{"compound": "Ca4Ru", "space_group": "Pm-3m", "method": "vdW-DF3-opt2", "softest optical mode frequency at q = 0 (negative if unstable) [cm^-1]": 48.56}
{"compound": "CdBeTe2", "space_group": "Pmn21", "method": "r²SCAN+rVV10", "elastic constant C44 [GPa]": 31.0, "elastic constant C55 [GPa]": 30.4, "elastic constant C66 [GPa]": 14.5}
{"compound": "TlAgCd2F8", "space_group": "Pmmm", "method": "DFT-r2SCAN", "maximum ρλ over the transport axes [×10⁻¹⁶ Ω m²]": 368}
{"compound": "BaNiZn2", "space_group": "Cmcm", "method": "DFT-r2SCAN", "transition temperature Tc calculated with μ* set to 0.10 [K]": 1.0, "transition temperature Tc calculated with μ* set to 0.16 [K]": 0.24}
{"compound": "Ag2SnTe2Se", "space_group": "Cmc21", "system": "Se monovacancy, in the growth that favours it most", "method": "r²SCAN+rVV10 with HSE06 band edges", "defect formation energy at mid-gap [eV]": 1.61}
{"compound": "Hf2TaRh5", "space_group": "Pbam", "method": "DFT-r2SCAN", "real permittivity ε′ at 633 nm": 5.9, "imaginary part of the dielectric function at 633 nm": 23}
{"compound": "ordered Sn2CTe0.5Se0.5", "space_group": "P-6m2", "method": "DFT (LDA)", "cell volume per atom [Å^3/atom]": 19.4}
{"compound": "BaGa2Te4", "space_group": "P4/nbm", "system": "at 300 K", "method": "r²SCAN+rVV10", "50% quantile of the κL-weighted phonon frequency distribution for a 100 nm grain size [cm^-1]": 37, "90% quantile of the κL-weighted phonon frequency distribution for a 100 nm grain size [cm^-1]": 109}